First-principles data

Compound; Method; Closest atomic contact across the interface [Å]; Dipole potential step across the interface [eV]
hexagonal NbN (10-12) on rhombohedral CuGaO2 (01-12); r2SCAN+rVV10; 1.89; 0.310
P6/mmm YSi2(10-10) on F-43m GaP(110); r2SCAN+rVV10; 2.31; -0.16
P4/mmm TiAlN2(110) [rock salt (100)] on Pnma Sr2Si(001); r2SCAN+rVV10; 2.37; 0.51
monoclinic Ni3Sn4 (001) on monoclinic Li3TaO4 (001); r2SCAN+rVV10; 2.07; 0.96